Simulation summary

1. AsCl2Br (space group P1): rVV10 (remark: doubtful: it relaxed to a cell whose proportions differ from the given one's by over 8%) volume of the unit cell (4 atoms) 121.6 Å³